Computed values

Formula & Space group & System & lab value & Functional & Remark & Result \\
\hline
tetragonal K2Na4Be2O5 & P42/mnm & native O interstitial & - & DFT-HSE06 & further charges may be stable & (2-/0) CTL above the VBM 2.65 eV; (2-/0) CTL below the CBM 1.49 eV \\
orthorhombic Cu2NiSiS4 & Fmm2 & - & - & DFT-r2SCAN & - & RMS atomic displacement (Si, a axis, 298 K) 0.082 Å; rms vibrational amplitude of Si in the b direction at 298 K 0.081 Å; rms vibrational amplitude of silicon in the c direction at 298 K 0.085 Å; RMS atomic displacement (S, a axis, 298 K) 0.089 Å; rms vibrational amplitude of S in the b direction at 298 K 0.086 Å; rms vibrational amplitude of sulfur in the c direction at 298 K 0.090 Å \\
orthorhombic SiC & Imm2 & +0.8% (100) biaxial strain & unstrained SiC (3C, F-43m): smallest direct gap 6.0 eV (298 K) & LC-ωPBE & - & calculated lowest direct band-gap energy E_dir 7.783 eV \\
tetragonal Cd2OSe & P4/nmm & - & - & HSEsol & - & calculated lowest direct band-gap energy E_dir 0.819 eV \\